First-principles data

Task: estimate the r2SCAN meta-GGA result for BiIn<sub>6</sub> (R-3).
Answer: indium 5s density of states at the Fermi energy per eV per indium atom 0.12, indium 5p density of states at the Fermi energy per eV per indium atom 0.30, bismuth 6s density of states at the Fermi energy per eV per bismuth atom 0.057 and bismuth 6p density of states at the Fermi energy per eV per bismuth atom 0.64

Task: estimate the r2SCAN meta-GGA result for Rh2AuIn2 (P4/mbm).
Answer: rhodium 4d density of states at the Fermi energy per eV per rhodium atom 0.53, gold 5d density of states at the Fermi energy per eV per gold atom 0.092, indium 5s density of states at the Fermi energy per eV per indium atom 0.035 and indium 5p density of states at the Fermi energy per eV per indium atom 0.25

Task: estimate the r2SCAN meta-GGA result for Pt<sub>7</sub>Pd<sub>2</sub>Ba<sub>3</sub> (R-3m).
Answer: barium 5d density of states at the Fermi energy per eV per barium atom 0.11, palladium 4d density of states at the Fermi energy per eV per palladium atom 0.56 and platinum 5d density of states at the Fermi energy per eV per platinum atom 0.59

Q: What does r2SCAN meta-GGA give for In<sub>3</sub>CuIr<sub>2</sub>La<sub>3</sub> (P-62m)?
A: The lanthanum 5d density of states at the Fermi energy per eV per lanthanum atom is 0.66, the lanthanum 4f density of states at the Fermi energy per eV per lanthanum atom is 0.10, the iridium 5d density of states at the Fermi energy per eV per iridium atom is 0.42, the copper 3d density of states at the Fermi energy per eV per copper atom is 0.10, the indium 5s density of states at the Fermi energy per eV per indium atom is 0.043 and the indium 5p density of states at the Fermi energy per eV per indium atom is 0.63.

Q: What does r2SCAN meta-GGA give for Sc2NbN3 (Pnma)?
A: The scandium 3d density of states at the Fermi energy per eV per scandium atom is 0.19, the niobium 4d density of states at the Fermi energy per eV per niobium atom is 0.86 and the nitrogen 2p density of states at the Fermi energy per eV per nitrogen atom is 0.12.

Q: What does r2SCAN meta-GGA give for Au<sub>4</sub>AgSc<sub>5</sub> (P4/mmm)?
A: The scandium 3d density of states at the Fermi energy per eV per scandium atom is 0.78, the silver 4d density of states at the Fermi energy per eV per silver atom is 0.061 and the gold 5d density of states at the Fermi energy per eV per gold atom is 0.088.

Task: estimate the r2SCAN meta-GGA result for YHf2Co2 (I4/mmm).
Answer: yttrium 4d density of states at the Fermi energy per eV per yttrium atom 0.55, hafnium 5d density of states at the Fermi energy per eV per hafnium atom 0.53 and cobalt 3d density of states at the Fermi energy per eV per cobalt atom 0.37

Q: What does r2SCAN meta-GGA give for CdPd<sub>4</sub>Ac (F-43m)?
A: The actinium 6d density of states at the Fermi energy per eV per actinium atom is 0.27, the actinium 5f density of states at the Fermi energy per eV per actinium atom is 0.091, the palladium 4d density of states at the Fermi energy per eV per palladium atom is 0.51 and the cadmium 4d density of states at the Fermi energy per eV per cadmium atom is 0.003.

Q: What does r2SCAN meta-GGA give for SnPt<sub>2</sub>Ni<sub>2</sub>Si (P4mm)?
A: The nickel 3d density of states at the Fermi energy per eV per nickel atom is 0.25, the platinum 5d density of states at the Fermi energy per eV per platinum atom is 0.14, the tin 5s density of states at the Fermi energy per eV per tin atom is 0.031, the tin 5p density of states at the Fermi energy per eV per tin atom is 0.14 and the silicon 3p density of states at the Fermi energy per eV per silicon atom is 0.19.

Q: What does r2SCAN meta-GGA give for Ta2MoSi6 (C222)?
A: The tantalum 5d density of states at the Fermi energy per eV per tantalum atom is 0.57, the molybdenum 4d density of states at the Fermi energy per eV per molybdenum atom is 0.54 and the silicon 3p density of states at the Fermi energy per eV per silicon atom is 0.074.

Q: What does r2SCAN meta-GGA give for ZnAuMgSc (F-43m)?
A: The scandium 3d density of states at the Fermi energy per eV per scandium atom is 1.21, the gold 5d density of states at the Fermi energy per eV per gold atom is 0.084 and the zinc 3d density of states at the Fermi energy per eV per zinc atom is 0.012.

Task: estimate the r2SCAN meta-GGA result for Y2Sc2Ge2C (I4/mmm).
Answer: yttrium 4d density of states at the Fermi energy per eV per yttrium atom 0.11, scandium 3d density of states at the Fermi energy per eV per scandium atom 0.050, germanium 4s density of states at the Fermi energy per eV per germanium atom 0.001, germanium 4p density of states at the Fermi energy per eV per germanium atom 0.019 and carbon 2p density of states at the Fermi energy per eV per carbon atom 0.014

Task: estimate the r²SCAN+U result for MoNb<sub>9</sub>O<sub>25</sub> (C2).
Answer: niobium 4d density of states at the Fermi energy per eV per niobium atom 0.56, molybdenum 4d density of states at the Fermi energy per eV per molybdenum atom 0.070 and oxygen 2p density of states at the Fermi energy per eV per oxygen atom 0.010

Task: estimate the r2SCAN meta-GGA result for In<sub>3</sub>Co<sub>2</sub>La<sub>3</sub> (C2/m).
Answer: lanthanum 5d density of states at the Fermi energy per eV per lanthanum atom 0.46, lanthanum 4f density of states at the Fermi energy per eV per lanthanum atom 0.062, cobalt 3d density of states at the Fermi energy per eV per cobalt atom 0.61, indium 5s density of states at the Fermi energy per eV per indium atom 0.026 and indium 5p density of states at the Fermi energy per eV per indium atom 0.30

Q: What does r2SCAN meta-GGA give for Zn<sub>5</sub>Pd<sub>6</sub>Ca (Cmmm)?
A: The calcium 3d density of states at the Fermi energy per eV per calcium atom is 0.22, the palladium 4d density of states at the Fermi energy per eV per palladium atom is 0.10 and the zinc 3d density of states at the Fermi energy per eV per zinc atom is 0.006.

Q: What does r2SCAN meta-GGA give for Ga<sub>9</sub>Rh<sub>3</sub>Zr<sub>2</sub> (Cmcm)?
A: The zirconium 4d density of states at the Fermi energy per eV per zirconium atom is 0.68, the rhodium 4d density of states at the Fermi energy per eV per rhodium atom is 0.15, the gallium 4s density of states at the Fermi energy per eV per gallium atom is 0.008 and the gallium 4p density of states at the Fermi energy per eV per gallium atom is 0.058.

Task: estimate the r2SCAN meta-GGA result for Sn<sub>3</sub>Al<sub>2</sub>Sr<sub>3</sub> (Cmcm).
Answer: strontium 4d density of states at the Fermi energy per eV per strontium atom 0.19, aluminum 3p density of states at the Fermi energy per eV per aluminum atom 0.099, tin 5s density of states at the Fermi energy per eV per tin atom 0.019 and tin 5p density of states at the Fermi energy per eV per tin atom 0.16

Q: What does r2SCAN meta-GGA give for ZrPt2Cu (P4/mmm)?
A: The zirconium 4d density of states at the Fermi energy per eV per zirconium atom is 0.35, the platinum 5d density of states at the Fermi energy per eV per platinum atom is 0.11 and the copper 3d density of states at the Fermi energy per eV per copper atom is 0.031.

Task: estimate the r2SCAN meta-GGA result for ZnIrLa<sub>2</sub>C (P4/mmm).
Answer: lanthanum 5d density of states at the Fermi energy per eV per lanthanum atom 0.68, lanthanum 4f density of states at the Fermi energy per eV per lanthanum atom 0.12, iridium 5d density of states at the Fermi energy per eV per iridium atom 0.43, zinc 3d density of states at the Fermi energy per eV per zinc atom 0.009 and carbon 2p density of states at the Fermi energy per eV per carbon atom 0.18

Q: What does r2SCAN meta-GGA give for InMg<sub>2</sub>N (P6<sub>3</sub>/mmc)?
A: The indium 5s density of states at the Fermi energy per eV per indium atom is 0.090, the indium 5p density of states at the Fermi energy per eV per indium atom is 0.68 and the nitrogen 2p density of states at the Fermi energy per eV per nitrogen atom is 0.12.

Q: What does r2SCAN meta-GGA give for Al<sub>3</sub>Au<sub>6</sub>Ca (P1)?
A: The calcium 3d density of states at the Fermi energy per eV per calcium atom is 0.32, the gold 5d density of states at the Fermi energy per eV per gold atom is 0.080 and the aluminum 3p density of states at the Fermi energy per eV per aluminum atom is 0.43.

Task: estimate the r2SCAN meta-GGA result for Au<sub>3</sub>Na<sub>2</sub>Si<sub>2</sub> (C2/m).
Answer: gold 5d density of states at the Fermi energy per eV per gold atom 0.053 and silicon 3p density of states at the Fermi energy per eV per silicon atom 0.34

Task: estimate the r²SCAN+rVV10 result for MnCe2Tl3S6 (C2/m, No. 12).
Answer: thallium 6s density of states at the Fermi energy per eV per thallium atom 0.004, thallium 6p density of states at the Fermi energy per eV per thallium atom 0.007, cerium 5d density of states at the Fermi energy per eV per cerium atom 0.007, cerium 4f density of states at the Fermi energy per eV per cerium atom 5.51, manganese 3d density of states at the Fermi energy per eV per manganese atom 0.006 and sulfur 3p density of states at the Fermi energy per eV per sulfur atom 0.007

Task: estimate the r2SCAN meta-GGA result for Ga<sub>2</sub>Ir<sub>3</sub>Ba (P6/mmm).
Answer: barium 5d density of states at the Fermi energy per eV per barium atom 0.22, iridium 5d density of states at the Fermi energy per eV per iridium atom 0.65, gallium 4s density of states at the Fermi energy per eV per gallium atom 0.049 and gallium 4p density of states at the Fermi energy per eV per gallium atom 0.26